First-principles data

a dielectric-dependent hybrid + spin-orbit coupling predicts that the β-Al₁.₂₅In₀.₂₅Ga₀.₅O₃/β-Al₀.₂₅In₀.₂₅Ga₁.₅O₃ interface, strained to β-Al₁.₂₅In₀.₂₅Ga₀.₅O₃ (001) has an E_c(β-Al₀.₂₅In₀.₂₅Ga₁.₅O₃) - E_c(β-Al₁.₂₅In₀.₂₅Ga₀.₅O₃) of -0.692 eV, a calculated bandgap of β-Al₁.₂₅In₀.₂₅Ga₀.₅O₃ of 5.997 eV and a calculated bandgap of β-Al₀.₂₅In₀.₂₅Ga₁.₅O₃ of 5.111 eV.
HSE06 + spin-orbit coupling gives AlAs/In0.8125Al0.1875P on In0.8125Al0.1875P(001) an E_c(In₀.₈₁₂₅Al₀.₁₈₇₅P) - E_c(AlAs) of -0.0665 eV, an E_v(AlAs) - E_v(In₀.₈₁₂₅Al₀.₁₈₇₅P) of 0.123 eV, a calculated bandgap of AlAs of 1.77 eV and a calculated bandgap of In₀.₈₁₂₅Al₀.₁₈₇₅P of 1.82 eV.
HSE06 + spin-orbit coupling predicts that the InₓAl₁₋ₓP (x = 0.0625)/GaP interface, strained to GaP (110) has an E_c(GaP) - E_c(In₀.₀₆₂₅Al₀.₉₃₇₅P) of 0.587 eV, an E_v(In₀.₀₆₂₅Al₀.₉₃₇₅P) - E_v(GaP) of -0.476 eV, a calculated bandgap of In₀.₀₆₂₅Al₀.₉₃₇₅P of 2.108 eV and a calculated bandgap of GaP of 2.218 eV.
HSE06 + spin-orbit coupling predicts that the HgₓZn₁₋ₓSe (x = 0.5625)/HgₓMg₁₋ₓS (x = 0.6875) interface, strained to InP (001) has an E_c(Hg₀.₆₈₇₅Mg₀.₃₁₂₅S) - E_c(Hg₀.₅₆₂₅Zn₀.₄₃₇₅Se) of 0.119 eV, an E_v(Hg₀.₅₆₂₅Zn₀.₄₃₇₅Se) - E_v(Hg₀.₆₈₇₅Mg₀.₃₁₂₅S) of 0.491 eV, a calculated bandgap of Hg₀.₅₆₂₅Zn₀.₄₃₇₅Se of 0.690 eV and a calculated bandgap of Hg₀.₆₈₇₅Mg₀.₃₁₂₅S of 1.300 eV.
a dielectric-dependent hybrid + spin-orbit coupling predicts that the β-Al₁.₂₅In₀.₂₅Ga₀.₅O₃/β-(InₓGa₁₋ₓ)₂O₃ (x = 0.125) interface, strained to β-Ga₂O₃ (010) has an E_c(β-In₀.₂₅Ga₁.₇₅O₃) - E_c(β-Al₁.₂₅In₀.₂₅Ga₀.₅O₃) of -0.971 eV, a calculated bandgap of β-Al₁.₂₅In₀.₂₅Ga₀.₅O₃ of 5.919 eV and a calculated bandgap of β-In₀.₂₅Ga₁.₇₅O₃ of 4.846 eV.
HSE06 + spin-orbit coupling gives the AlSb/AlₓGa₁₋ₓSb (x = 0.375) interface, strained to Al₀.₅₆₂₅Ga₀.₄₃₇₅Sb (001) an E_c(Al₀.₃₇₅Ga₀.₆₂₅Sb) - E_c(AlSb) of -0.191 eV, an E_v(AlSb) - E_v(Al₀.₃₇₅Ga₀.₆₂₅Sb) of -0.291 eV, a calculated bandgap of AlSb of 1.50 eV and a calculated bandgap of Al₀.₃₇₅Ga₀.₆₂₅Sb of 1.02 eV.
HSE06 + spin-orbit coupling predicts that the InₓGa₁₋ₓAs (x = 0.625)/InₓGa₁₋ₓP (x = 0.75) interface, strained to InP (001) has an E_c(In₀.₇₅Ga₀.₂₅P) - E_c(In₀.₆₂₅Ga₀.₃₇₅As) of 0.419 eV, an E_v(In₀.₆₂₅Ga₀.₃₇₅As) - E_v(In₀.₇₅Ga₀.₂₅P) of 0.383 eV, a calculated bandgap of In₀.₆₂₅Ga₀.₃₇₅As of 0.536 eV and a calculated bandgap of In₀.₇₅Ga₀.₂₅P of 1.337 eV.
HSE06 + spin-orbit coupling gives In0.8125Ga0.1875As/InAs0.0625P0.9375 on In0.6875Al0.3125As(001) an E_c(InAs₀.₀₆₂₅P₀.₉₃₇₅) - E_c(In₀.₈₁₂₅Ga₀.₁₈₇₅As) of 0.405 eV, an E_v(In₀.₈₁₂₅Ga₀.₁₈₇₅As) - E_v(InAs₀.₀₆₂₅P₀.₉₃₇₅) of 0.397 eV, a calculated bandgap of In₀.₈₁₂₅Ga₀.₁₈₇₅As of 0.407 eV and a calculated bandgap of InAs₀.₀₆₂₅P₀.₉₃₇₅ of 1.208 eV.